Task: estimate the GGA-PBEsol result for hexagonal praseodymium [P6₃/mmc] (remark: doubtful).
Answer: cell volume (2 atoms) 45.87 Å³

Q: What does HSE06 give for GdTi2Ir2 [Fmmm]?
A: The unit cell volume (Z = 4) is 384.8 Å³ and the volume per atom is 19.24 Å³.

Q: What does GGA-PBEsol give for CrMn2AlB4 [Pmmm]?
A: The volume of the conventional unit cell (Z = 1) is 66.72 Å³.

Q: What does SevenNet-l3i5 (machine-learned potential) give for ScTa3 [Fm-3m]?
A: The cell volume V (16 atoms) is 304.5 Å³.

Q: What does r²SCAN give for orthorhombic Th₂Se₅ [Pbcn]?
A: The unit-cell volume is 692.2 Å³, the number of atoms in the cell is 28 and the volume per atom is 24.72 Å³.

Q: What does r²SCAN give for beta-tin [I4₁/amd]?
A: The volume of the unit cell is 110.3 Å³ and the number of atoms in the cell is 4.

Q: What does MACE-MPA-0+D3(BJ) (machine-learned potential) give for monoclinic Bi₂Sb₄SeTe₈ [Cm]?
A: The volume of the unit cell (30 atoms) is 955.2 Å³ and the volume per atom is 31.84 Å³.

Q: What does r2SCAN+rVV10 give for tetragonal TaNSe [P4/nmm]?
A: The cell volume V (Z = 2) is 98.04 Å³.

Task: estimate the HSE06 result for monoclinic BaCu₂Ge [C2/m].
Answer: unit cell volume (Z = 2) 180.2 Å³ and volume per atom 22.52 Å³

Task: estimate the GGA-PBEsol result for orthorhombic W₂Co [Cmcm].
Answer: cell volume 166.5 Å³, number of atoms in the cell 12 and volume per atom 13.88 Å³

Task: estimate the GGA-PBEsol result for monoclinic La₂Bi₄O₉ [C2].
Answer: cell volume V 492.0 Å³ and number of atoms in the cell 30

Task: estimate the r²SCAN result for cubic MgLaCu₂ [Fm3̄m].
Answer: volume of the unit cell 325.0 Å³ and number of atoms in the cell 16

Q: What does PET-MAD-S 1.6+D3(BJ) (machine-learned potential) give for orthorhombic K₂NaInAs₂ [Ibam]?
A: The volume of the conventional unit cell (Z = 4) is 678.7 Å³.

Q: What does r²SCAN give for cubic TiV₂W [F4̄3m]?
A: The volume of the conventional unit cell is 239.5 Å³ and the number of formula units Z is 4.

Task: estimate the GGA-PBEsol result for trigonal AlBPSb [P3m1].
Answer: cell volume 77.08 Å³, number of atoms in the cell 4 and volume per atom 19.27 Å³

Q: What does GGA-PBEsol give for tetragonal HfZrPt₄Ni₂ [I4/mmm]?
A: The conventional cell volume is 238.0 Å³ and the number of atoms in the cell is 16.

Task: estimate the r2SCAN+rVV10 result for BiTa6O10(AsO4)5 [P2].
Answer: unit cell volume 520.8 Å³, number of atoms in the cell 42 and volume per atom 12.40 Å³

Q: What does GFN1-xTB (tight binding) give for PbSi5C3Ge3 [P3m1]?
A: The conventional cell volume is 212.5 Å³ and the number of formula units Z is 1.

Task: estimate the SevenNet-0 (machine-learned potential) result for HgSbP [R3m] (remark: doubtful: it relaxed to a cell whose proportions differ from the given one's by over 8%).
Answer: conventional cell volume (hexagonal axes, Z = 3) 261.1 Å³

Q: What does r²SCAN give for Y3RhPd2InSn2 [Amm2]?
A: The conventional cell volume (Z = 2) is 385.6 Å³.

Q: What does LDA give for RhCoCu4Al6 [P2/m]?
A: The cell volume is 156.9 Å³, the number of atoms in the cell is 12 and the volume per atom is 13.08 Å³.

Q: What does LDA give for hexagonal SbPbS₂ [P6₃/mmc]?
A: The conventional cell volume (8 atoms) is 204.5 Å³.

Task: estimate the r²SCAN result for tetragonal AgAu₇Al₂ [I4/mmm].
Answer: unit cell volume 360.2 Å³, number of atoms in the cell 20 and volume per atom 18.01 Å³

Q: What does PBE0 give for orthorhombic ScAlN₂ [Amm2]?
A: The unit-cell volume is 238.0 Å³, the number of formula units Z is 6 and the volume per atom is 9.915 Å³.